Computed values

Crystal, Space group, Theory, Result
V2ZnN, "R-3m, rhombohedral", PBEsol+DMFT, Sommerfeld coefficient γ 6.836 mJ/(mol K²)
Sr3Be2O5, "P2_1/c, monoclinic", r²SCAN, molar heat capacity at constant volume at 50 K 38 J/(mol K); molar heat capacity at constant volume at 100 K 90 J/(mol K); molar heat capacity at constant volume at 200 K 152 J/(mol K); molar heat capacity at constant volume at 298 K 185 J/(mol K); molar heat capacity at constant volume at 600 K 226 J/(mol K); molar heat capacity at constant volume at 1000 K 240 J/(mol K)